PBE run on cubic VCaCs2I6 (Fm-3m, cubic) finished: magnetic moment = 0.00 μB per atom
r²SCAN run on orthorhombic Ni5CeAs3 (Cmcm, orthorhombic) finished: E_f = -0.61 eV atom⁻¹
r²SCAN run on K4Cu4Co3S8 (P1) finished: maximum local magnetic moment = 2.35 Bohr magnetons, spontaneous magnetization = 0.15 T, modulus of the electron spin polarization P(EF) = 21 %, E(lowest non-FM order) − E(FM) = -24 meV per magnetic atom
GW (G0W0@PBE) run on hexagonal trisodium antimonide (P6_3/mmc, hexagonal) (remark: doubtful: differences from other cells or methods may come from unequal k-meshes, smearings or other settings) finished: calculated direct gap Eg,dir = 1.037 eV; vs experimental value: band gap 1.1 eV (α)